DFT results

Calculations on TiAlO3 (space group R3c) with GGA-PBE (remark: another spin order may be lower) yield a net magnetic moment of 1.0 μB/formula unit.
Calculations on LiAg3Ti2O6 (space group C2/m) with r2SCAN meta-GGA yield a net magnetic moment of 0.00 μB/formula unit.